DFT results

Q: What does GGA-PBE give for the (110) CdPdO₂ surface in Pmna (3.5 Å film)?
A: The ⟨d_NN⟩ is 2.017 Å, the separation of the film's two opposite outermost atomic planes is 2.123 Å and the separation of the closest pair of atoms is 1.980 Å.